Simulation summary

InGa4BAs6 [Pm] | r²SCAN (remark: doubtful: the cell and its end members may not have kept one structure) | energy relative to the composition-weighted average of In5BAs6 and Ga5BAs6 in their Pm forms: 15.21 meV per atom